| Crystal | Space group | System | Theory | Remark | Result |
|---|---|---|---|---|---|
| TaAl3 on CdZnTe2(001) | - | - | r2SCAN | - | specific interfacial energy 1.23 J/m² |
| La3ScSe4O4 | C2 | - | r2SCAN | doubtful | harmonic average of the effective mass of holes over crystal directions 0.455 mₑ |
| BaSbI | Cmcm | - | r2SCAN+rVV10 | - | 5d-projected local density of states at the Fermi level per eV per barium atom 0.098; 5s-projected local density of states at the Fermi level per eV per antimony atom 0.032; 5p-projected local density of states at the Fermi level per eV per antimony atom 0.24; 5p-projected local density of states at the Fermi level per eV per iodine atom 0.002 |
| K2NbBr2I4 | I4/mmm | - | rVV10 | doubtful: it includes the strain energy of another functional's geometry | formation energy -1.32 eV per atom |
| Hf2NbC3 | P-3m1 | - | r2SCAN | without LO-TO splitting | highest Γ-point phonon frequency 651 cm-1 |
| HgBe3S2Se2 | Cmm2 | - | PBEsol | - | G_VRH 36.53 GPa; Young's modulus (Voigt–Reuss–Hill average) 94.74 GPa; highest zone-center phonon frequency of the computed cell 540.5 cm-1; polycrystalline Poisson's ratio ν (Hill average) 0.297; isotropic aggregate VP 4.946 km/s; shear sound speed (polycrystalline) 2.658 km/s |
| LaRhF6 | R-3 | - | r2SCAN | - | first-neighbor distance r(Rh–F) 1.98 Å; first-neighbor distance r(La–F) 2.35 Å |
| Ge–O glass (33.3 at.% Ge and 66.7 at.% O) | - | holes trapped by the film itself, avg. over sites | HSE06 | this method missed its lab check; a learned potential made the glass; only 2 of 6 sites gave a value | vertical level position in the gap measured from EV, charge change +2 to +1 4.68 eV; vertical defect level below Ec, charge state +2 to +1 0.57 eV |